Computed values

We ran r2SCAN+SOC on rhombohedral Ag2 Mg4 Pd1 [R-3m, no. 166] and found that its conventional cell volume (hexagonal axes, 21 atoms) is 401.0 Å³. We ran DFT (PBEsol) on Mn2CrGeN [I4/mcm] (remark: doubtful) and found that its volume of the unit cell (Z = 4) is 210.9 Å³. We ran HSE12 on CaCuZnGe2 [I-4m2] and found that its unit-cell volume is 183.3 Å³ and its number of atoms in the cell is 10. We ran DFT (PBEsol) on Cs2ScInBr6 [R-3] and found that its unit cell volume (hexagonal axes, Z = 3) is 1096 Å³.